With PBE0, we obtain for N vacancy in beta-Si3N4 [P63/m] a metastable (+3/+2) triple donor level above the valence band of 1.45 eV and a metastable (+2/+1) double donor level above the valence band of 0.43 eV.